{"formula": "trigonal AlTi₂N₃", "sg": "P3m1, no. 156", "xc": "r2SCAN", "density [g/cm³]": 4.66, "energy above competing phases [meV/atom]": 31, "cohesive energy [eV/atom]": 6.36, "states at Fermi level [per eV per atom]": 0.28}